Calculations on CsInS2 (R-3m) (cell parameters taken from CsScS2) with PBEsol yield a conduction-band effective mass of 0.35 m_0.
With HSE06, we obtain for Mg4CuAg2 (R-3m) a computed E_gap of 0.00 eV.
Calculations on antimony incorporated on the tin sublattice (Sb_Sn) in K3PaSn2S6 (C2/m) (growth conditions most conducive to defect formation) with r2SCAN+rVV10 with HSE06 band edges (remark: further charges may be stable) yield an E_f(q = +1, EF = E_VBM) of -0.42 eV.
With r2SCAN, we obtain for Ti3V2P3 (P63/mcm) a CIELAB lightness L* of 80, a colour parameter a* of 0.00, a CIELAB b* of 5 and a chroma in the CIE L*a*b* colour space of 5.
Calculations on RbErZnTe3 (Cmcm) (for T = 300 K) with r2SCAN+rVV10 yield a phonon thermal conductivity of 1.2 W/m·K, a κ_lat without phonon-isotope scattering of 1.2 W/m·K, a lattice thermal conductivity of a polycrystal with 100 nm grains of 0.97 W/m·K, a thermal diffusivity α (lattice only) of 0.99 mm²/s, a constant-volume volumetric heat capacity ρc_v of 1.22 MJ/(m³ K) and a heat-capacity-weighted anharmonic linewidth (% of frequency) of 2.2.
Calculations on Zn2GaAl5 (Cmcm) with r2SCAN yield a bulk modulus K of 78 GPa.
With r2SCAN+rVV10 with HSE06 band edges, we obtain for the 2D heterostructure In2Se3-oct/GeI2 a CBO (In2Se3-oct relative to GeI2) of -1.732 eV.
Calculations on BaCaSi (Pnma) with r2SCAN yield a computed E_gap of 0.44 eV.